Simulation summary

With DFT-r2SCAN, we obtain for rhombohedral MoOsLiO6 (R3) a total spin moment per formula unit of 0.00 μB. With r2SCAN+rVV10, we obtain for rhombohedral CaSiF6 (calcium fluosilicate) (R-3) a net moment per formula unit of 0.00 μB. With r2SCAN+rVV10, we obtain for trigonal PuCaTe2 (P-3m1) a net moment of 5.87 μB/formula unit. With DFT-r2SCAN, we obtain for half-Heusler IrZrAs a magnetic moment of 0.00 μB/formula unit. With PBE+D3, we obtain for CdYb2S4 thiospinel (remark: in its own antiferromagnetic order) a M_tot of 0.00 μB per formula unit. With r2SCAN+U, we obtain for orthorhombic CaSrSi (Pnma) a total magnetic moment per formula unit of 0.00 μB. With HISS, we obtain for monoclinic Fe2Ni3Co (P2/m) (remark: doubtful: it relaxed to a cell whose proportions differ from the given one's by over 8%; another spin order may be lower) a magnetic moment of 11.30 μB per formula unit. With r2SCAN+U+rVV10, we obtain for NaCrF6 (P-1) (remark: the magnetic order is undecided) a total spin moment of 1.00 μB/formula unit. With r2SCAN+U, we obtain for rhombohedral CoMg15O16 (R-3m) (remark: the magnetic order is undecided) a magnetic moment per formula unit of 3.00 μB. Calculations on orthorhombic Al4Hg2Ni (Cmcm) with DFT-PBE yield a total spin moment of 0.00 μB/formula unit. With DFT-r2SCAN, we obtain for orthorhombic Al4O9B2 (Cmc2_1) a magnetic moment of 0.00 μB per formula unit. With MS2, we obtain for orthorhombic Ag3Pt7 (Amm2) a magnetic moment of 0.00 μB/formula unit.